Computed values

1. HfO₂ (space group #60): r2SCAN shifted to the HSE06 gap long-wavelength limit of the optical refractive index n∞ 2.02, electronic dielectric constant 4.07, refractive index n (λ = 589 nm) 2.05, long-wavelength birefringence 0.061, optical anisotropy Δn (589 nm) 0.064, νd 45; vs experimental value: HfO2 (phase not stated): refractive index = 1.95 (infrared), electronic permittivity = 4 (from refractive index squared)
2. CaAl2As2 (space group R-3m): r2SCAN shifted to the HSE06 gap long-wavelength limit of the optical refractive index n∞ 3.11, electronic dielectric constant 9.68, refractive index n (λ = 589 nm) 3.70, long-wavelength birefringence 0.068, optical anisotropy Δn (589 nm) 0.410, direct absorption edge (α = 1 μm⁻¹) 1.99 eV